{"compound": "C₂H₅S₂Cl₉", "space_group": "P1", "method": "r2SCAN+D4", "unit cell volume [Å³]": 385.9, "number of atoms in the cell": 18}
{"compound": "VWO5", "space_group": "I4mm", "method": "PBE", "unit cell volume (14 atoms) [Å³]": 236.0, "volume per atom [Å³]": 16.85}
{"compound": "ordered Ba₂NBr₀.₅I₀.₅", "space_group": "C2/m", "method": "HSE06", "unit cell volume (16 atoms) [Å³]": 486.8, "volume per atom [Å³]": 30.42}
{"compound": "silver magnesium chloride (AgMgCl₃)", "space_group": "R3̄", "method": "r2SCAN+rVV10", "unit cell volume (hexagonal axes) [Å³]": 655.8, "number of formula units Z": 6, "volume per atom [Å³]": 21.86}
{"compound": "calcium titanium telluride (CaTi₂Te₅)", "space_group": "Cm", "method": "r2SCAN", "cell volume (160 atoms) [Å³]": 4963, "volume per atom [Å³]": 31.02}
{"compound": "titanium telluride (Ti₃Te)", "space_group": "Pm3̄m", "method": "r2SCAN", "unit cell volume (4 atoms) [Å³]": 70.64}
{"compound": "mixed-valence perovskite CsAuI₃", "method": "LAK", "cell volume V (20 atoms) [Å³]": 899.6}
{"compound": "B2 TlCl", "method": "SCAN", "volume of the unit cell [Å³]": 55.68, "number of formula units Z": 1}
{"compound": "Sr₂C₂S", "space_group": "Cmme", "method": "r2SCAN", "unit-cell volume [Å³]": 460.8, "number of atoms in the cell": 20}
{"compound": "intermetallic TaAu₂", "space_group": "P6₃/mmc", "method": "HISS+SOC", "volume of the unit cell [Å³]": 103.7, "number of formula units Z": 2, "volume per atom [Å³]": 17.29}
{"compound": "HfZrTiTe6", "space_group": "R3", "method": "optB88-vdW", "conventional cell volume (hexagonal axes, Z = 3) [Å³]": 829.4}
{"compound": "Cd₄MgHgBe₂Te₈", "space_group": "Imm2", "method": "PBEsol", "unit cell volume [Å³]": 985.8, "number of formula units Z": 2}